Calculated properties

Within DFT-HSE06, MnBiSe2Br in Pnma, no. 62 (remark: not the ground state) is found to have a unit-cell volume (Z = 4) of 534.0 Å³. Within SOGGA, BaCa2Ag3O6 in C2/m, no. 12 is found to have a unit-cell volume (24 atoms) of 339.4 Å³. Within PET-MAD-S 1.6 (machine-learned potential), Ag4Sn in I4/m, no. 87 is found to have a unit-cell volume of 186.9 Å³ and a number of atoms in the cell of 10. BaMgO2 in P4/mmm was studied in DFT-r2SCAN, where its unit-cell volume (Z = 1) equals 66.84 Å³ and its volume per atom equals 16.71 Å³.